* monoclinic Li3Si in No. 10: DFT (PBE) net moment per formula unit 0.00 μB
* tetragonal Tl3BaCl5 in No. 139: r2SCAN+rVV10 net magnetic moment 0.00 μB/formula unit
* tetragonal Ag5BeF4 in No. 85: DFT (r2SCAN) magnetic moment 0.00 μB/formula unit
* monoclinic ScMgNiAl in No. 12: DFT (r2SCAN) magnetic moment 0.00 μB/formula unit
* Ho2Hf2O7 pyrochlore: DFT (r2SCAN) (remark: 4f moments left out) magnetic moment 0.00 μB/formula unit
* MgZrO3 in R3c: DFT (r2SCAN) total magnetic moment 0.00 μB/formula unit
* Na2NpSnSe4 in P2/m: r2SCAN+rVV10 net moment 0.00 μB per formula unit
* monoclinic KLa2CuTe4 in No. 10: DFT (r2SCAN) magnetic moment per formula unit 0.00 μB
* tetragonal KAgTe2 in No. 127: r2SCAN+rVV10 total magnetic moment per formula unit 0.00 μB
* hexagonal InTe in No. 194: DFT (r2SCAN) magnetic moment 0.00 μB/formula unit
* Ca2FeCrO6 in P21/c: DFT (r2SCAN) total magnetic moment 0.00 μB per formula unit
* trigonal CsSnP in No. 156: optB88-vdW total spin moment per formula unit 0.00 μB